Simulation summary

Q: What does r²SCAN give for HZO in P21?
A: The electron occupation of the 5d subshell per hafnium atom is 1.6, the Hf 5d-band center vs. VBM (occupied states) is -3.39 eV, the electron occupation of the 4d subshell per zirconium atom is 1.7, the Zr 4d-band center vs. VBM (occupied states) is -3.35 eV, the electron occupation of the 2p subshell per oxygen atom is 4.9 and the O 2p-band center vs. VBM (occupied states) is -2.35 eV.

Task: estimate the r²SCAN result for CaAg2Al2 in I4/mmm.
Answer: electron occupation of the 4d subshell per silver atom 9.8, occupied Ag 4d band center relative to the Fermi level -5.58 eV, electron occupation of the 3p subshell per aluminum atom 2.5 and occupied Al 3p band center relative to the Fermi level -2.95 eV